{"formula": "cubic samarium manganese oxide SmMn₇O₁₂", "sg": "Im3̄", "xc": "r²SCAN+U", "ρ_calc [g/cm3]": 5.84}
{"formula": "tetragonal calcium manganese iridium germanide Ca₂MnIr₃Ge₄", "sg": "P4̄m2", "case": "neutral vacant Ge site, 1d position, fractional coordinates 0, 0, 0.5, Ge-rich chemical potential", "xc": "r2SCAN", "ΔEf without atomic relaxation [eV]": 1.86, "change in total magnetic moment [Bohr magnetons]": 0.6}
{"formula": "orthorhombic calcium platinum germanide Ca₂PtGe", "sg": "Amm2", "xc": "r2SCAN", "interband contribution to ε2 at 3 eV": 9.1, "interband contribution to ε2 at 5 eV": 6.0}
{"formula": "Li3La2(BO3)3", "sg": "P21/c", "xc": "HSE06", "computed min. direct gap [eV]": 6.70, "computed SOC-corrected band gap [eV]": 6.70}
{"formula": "monoclinic hafnium titanium telluride HfTiTe₄", "sg": "C2/m", "xc": "rev-vdW-DF2", "ΔEf [eV atom⁻¹]": -0.76}
{"formula": "monoclinic Ba₂PtIn₃ intermetallic", "sg": "Cm", "xc": "r2SCAN", "resistivity × MFP, worst axis [×10⁻¹⁶ Ω m²]": 103}
{"formula": "trigonal Ti₂N₂S", "sg": "P3̄m1", "xc": "r2SCAN", "ρ_calc [g/cm3]": 4.262, "average nearest-neighbor distance ⟨dNN⟩ [Å]": 2.131, "unit-cell parameter a [Å]": 3.384, "unit cell dimension c [Å]": 6.122, "mean distance d_avg of the 4 nearest atoms from the Ti site [Å]": 2.006}
{"formula": "monoclinic Sr₂Nb₂O₇ (strontium pyroniobate)", "sg": "C2/m", "case": "hole transport", "xc": "r²SCAN with spin–orbit coupling", "thermopower S with 1e+18 carriers/cm³ at 300 K [uV/K]": 620, "thermopower S with 1e+19 carriers/cm³ at 300 K [uV/K]": 423, "thermopower S with 1e+20 carriers/cm³ at 300 K [uV/K]": 234, "thermopower S with 1e+21 carriers/cm³ at 300 K [uV/K]": 104}
{"formula": "tetragonal MgCdGe₂As₄", "sg": "I4̄", "case": "vacant Ge site, 2d site at (0, 0.5, 0.75), at the chemical potential limit giving the lowest defect formation energy", "xc": "r²SCAN+rVV10 with HSE06 band edges", "remark": "further charges may be stable", "midgap formation energy [eV]": 1.82}
{"formula": "tetragonal rubidium thallium tantalum selenide RbTl₂TaSe₄", "sg": "I4̄2m", "xc": "r²SCAN+rVV10", "energy above the ground-state hull [meV per atom]": 6, "cohesion energy [eV atom⁻¹]": 3.98, "ρ_calc [g/cm3]": 6.48, "DFT+SOC formation energy [eV atom⁻¹]": -0.861}
{"formula": "hexagonal hafnium thallium indium carbide Hf₄TlInC₂", "sg": "P6̄m2", "xc": "r2SCAN", "real permittivity ε′ at 633 nm": 3.7, "optical dielectric constant (imaginary part, 633 nm)": 19}
{"formula": "rhombohedral Cu₂TeCl₆", "sg": "R3̄", "xc": "r²SCAN+D3(BJ)", "electron effective mass m* [mₑ]": 0.88}
{"formula": "monoclinic calcium lead bromide CaPbBr₄", "sg": "C2/m", "xc": "r²SCAN+rVV10", "minimum calcium–bromine bond distance d_min [Å]": 2.89, "minimum lead–bromine bond distance d_min [Å]": 3.02}
{"formula": "triclinic SnS (stannous sulfide)", "sg": "P1̄", "case": "evaluated at temperature T = 300 K", "xc": "r²SCAN+rVV10", "median group velocity vg of the heat carriers in the most thermally resistive direction [km/s]": 1.2, "median lifetime of phonons carrying heat along the worst-conducting direction [ps]": 12}
{"formula": "rhombohedral lithium barium magnesium silicide Li₂BaMg₂Si₂", "sg": "R3̄m", "case": "hole transport", "xc": "HSE06 with spin–orbit coupling", "largest ratio of power factor to scattering time at 600 K with a thermopower of at least 100 μV/K in magnitude [×10¹⁰ W/(m K² s)]": 15, "largest ratio of power factor to scattering time at 900 K with a thermopower of at least 100 μV/K in magnitude [×10¹⁰ W/(m K² s)]": 24}
{"formula": "hexagonal MnAl₅ intermetallic", "sg": "P6̄2m", "xc": "r2SCAN", "maximum spin moment within an atomic sphere [Bohr magnetons]": 2.89}